Simulation summary

Q: What does r²SCAN give for orthorhombic K₂RhO₂ (No. 71)?
A: The volume of the unit cell (10 atoms) is 163.3 Å³.

Task: estimate the PBE result for tetragonal Ca₅Co₂Hg (No. 140).
Answer: volume of the unit cell 881.0 Å³ and number of formula units Z 4

Task: estimate the LDA result for monoclinic Sr₂PtTeO₆ (No. 12).
Answer: volume of the unit cell 268.5 Å³ and number of atoms in the cell 20

Task: estimate the PBEsol result for pyrochlore lanthanum zirconium oxide.
Answer: volume of the unit cell 1238 Å³ and number of atoms in the cell 88

Q: What does r2SCAN-L give for tetragonal Li₃VO₄ (trilithium vanadate) (No. 121)?
A: The volume of the unit cell is 167.1 Å³, the number of formula units Z is 2 and the volume per atom is 10.45 Å³.

Q: What does PBEsol give for tetragonal Ta₂CrFe (No. 123)?
A: The volume of the unit cell (Z = 1) is 56.04 Å³.

Task: estimate the r²SCAN result for chalcopyrite zinc germanium diarsenide (No. 122).
Answer: volume of the unit cell 361.0 Å³ and number of formula units Z 4

Q: What does PET-OMat-S (machine-learned potential) give for PtNiGe3 (P3m1)?
A: The volume of the unit cell (Z = 1) is 84.08 Å³.

Task: estimate the PBEsol result for tetragonal Cu₂AlFeS₄ (No. 82).
Answer: volume of the unit cell (16 atoms) 284.3 Å³ and volume per atom 17.77 Å³

Task: estimate the r²SCAN result for orthorhombic YAg₂Ga (No. 51).
Answer: volume of the unit cell (8 atoms) 169.5 Å³

Task: estimate the r²SCAN result for tetragonal ZrRhPtIn (No. 119).
Answer: volume of the unit cell (8 atoms) 138.2 Å³ and volume per atom 17.28 Å³

Task: estimate the N12 result for orthorhombic SrAuZn₂Sn (No. 44).
Answer: volume of the unit cell (Z = 2) 220.3 Å³

Q: What does PBEsol give for tetragonal BaSrBi (No. 129)?
A: The volume of the unit cell is 244.6 Å³ and the number of atoms in the cell is 6.

Q: What does PET-OMAD-S (machine-learned potential) give for tetragonal SrCu₂Sb₂ (No. 129)?
A: The volume of the unit cell (10 atoms) is 217.5 Å³.

Task: estimate the PET-MAD-S 1.6 (machine-learned potential) result for tetragonal PtB (platinum monoboride) (No. 139).
Answer: volume of the unit cell 110.8 Å³ and number of formula units Z 4

Task: estimate the r²SCAN result for monoclinic Sr₈RhGa₂ (No. 12).
Answer: volume of the unit cell 803.0 Å³ and number of atoms in the cell 22

Task: estimate the r2SCAN+U result for CuRh2O6 (P42/mnm).
Answer: volume of the unit cell (18 atoms) 183.2 Å³

Q: What does r²SCAN give for CuMgPtO4 (Imma)?
A: The volume of the unit cell is 314.4 Å³, the number of atoms in the cell is 28 and the volume per atom is 11.23 Å³.

Task: estimate the r²SCAN result for orthorhombic Y₄SbS₃ (No. 65).
Answer: volume of the unit cell (Z = 2) 372.8 Å³ and volume per atom 23.30 Å³

Q: What does PBE give for monoclinic Sr₃H₂Br₄ (No. 11)?
A: The volume of the unit cell (Z = 2) is 478.3 Å³.

Task: estimate the PBEsol result for AlBAsSb (Pmm2).
Answer: volume of the unit cell (4 atoms) 82.01 Å³

Q: What does PET-OMat-S (machine-learned potential) give for rhombohedral Pt₂Te₃ (No. 166)?
A: The volume of the unit cell (hexagonal axes) is 757.3 Å³ and the number of atoms in the cell is 30.

Task: estimate the r²SCAN result for LuNi4Pb (F-43m).
Answer: volume of the unit cell 342.7 Å³ and number of atoms in the cell 24

Q: What does r²SCAN give for triclinic CaLaZnNbO₆ (No. 1)?
A: The volume of the unit cell is 124.5 Å³, the number of atoms in the cell is 10 and the volume per atom is 12.45 Å³.